Nb₂CrSi₆ (C222, No. 21) by TPSS -> density of electronic states g(E) within roughly 0.2 eV on either side of the Fermi level 0.403 states/eV per atom
Ba₂SrSc₂WO₉ (P3̄m1, No. 164) by hybrid DFT (HSE06) -> total magnetic moment per atom 0.00 μB per atom
SnCl₄·5H₂O (C2/c, No. 15) by r2SCAN+rVV10 -> 11 component of the elastic stiffness tensor in Voigt notation 28.0 GPa, 12 component of the elastic stiffness tensor in Voigt notation 11.3 GPa, 13 component of the elastic stiffness tensor in Voigt notation 11.8 GPa, 22 component of the elastic stiffness tensor in Voigt notation 32.8 GPa, 23 component of the elastic stiffness tensor in Voigt notation 10.8 GPa, 33 component of the elastic stiffness tensor in Voigt notation 43.5 GPa
Ca2ZrO4 (I4/mmm) by PET-OMat-S (machine-learned potential) -> frequency of the lowest Γ-point optical mode (negative values denote imaginary frequencies) -131.1 cm⁻¹
NiFe₂Ti₃(PO₄)₆ (P1, No. 1) by r2SCAN+U -> E(VB) − E(VB−1) in the spin channel of the valence-band maximum 0.45 eV, absolute VBM↑–VBM↓ separation 0.89 eV
beta-CuGaO₂ by r2SCAN + SOC (remark: The undoped crystal's own electrons and holes change the coefficient by 10 μV/K or more up to 10²⁰ per cm³ at 600 K and up to 10²¹ at 900 K, and the second set's often at heavier doping and lower temperature too. Those values, of which some even have their sign reversed, hang on the gap, and on giving electrons and holes the same relaxation time. r2SCAN usually makes a gap too narrow. HSE06 gives these bands a gap of 1.53 eV; The holes are so heavy that they may hop rather than move in bands, which the calculation assumes) -> undoped conductivity σ along lattice vector c divided by scattering time τ at 300 K 0.00025 ×10¹⁸ per Ω m s, undoped conductivity σ along lattice vector c divided by scattering time τ at 600 K 0.11 ×10¹⁸ per Ω m s, undoped conductivity σ along lattice vector c divided by scattering time τ at 900 K 0.98 ×10¹⁸ per Ω m s
amorphous Sb5Se48Te47 by r2SCAN+rVV10 (remark: a learned potential made the glass) -> ρ 5.20 g/cc
Ba₂Sr₆AlV₃O₁₆ (P1̄, No. 2) by r2SCAN+U -> mass density 5.43 g/cc, formation energy with respect to competing phases 50 meV/atom
NiCoGeO₄ (Imma, No. 74) by r2SCAN+U -> average on-site IFC (Ni) 211 N/m, average on-site IFC (Co) 202 N/m, average on-site IFC (Ge) 509 N/m, average on-site IFC (O) 237 N/m
Cu₂AuGaS₄ (I4̄2m, No. 121) by DFT (r2SCAN) -> DOS(EF) (with SOC) 0.73 per eV per atom
MnNbSe₄ (C2/m, No. 12) by r2SCAN+rVV10 -> exfoliation energy (E_exf) 22.8 meV/Å², energy of exfoliation 85 meV/atom, single-layer electronic density of states at the Fermi energy 0.37 per eV per atom, work function of the layer 5.33 eV, net moment μ_net of the free-standing layer 3.88 μB per formula unit
LaAg2Al2 (I4/mmm) by SG4 -> formation energy -0.35 eV per atom